{"compound": "Nb3SiC", "space_group": "Cmcm", "method": "DFT-r2SCAN", "unit cell volume (20 atoms) [Å³]": 288.0}
{"compound": "MgInGaS4", "space_group": "P4122, tetragonal", "method": "DFT-r2SCAN", "conventional cell volume [Å³]": 575.1, "number of formula units Z": 4}
{"compound": "Hf2Ti3Os", "space_group": "P3112, trigonal", "method": "DFT-r2SCAN", "conventional cell volume [Å³]": 321.1, "number of formula units Z": 3}
{"compound": "K5PS", "space_group": "P4/mmm, tetragonal", "method": "SOGGA", "cell volume (7 atoms) [Å³]": 219.0}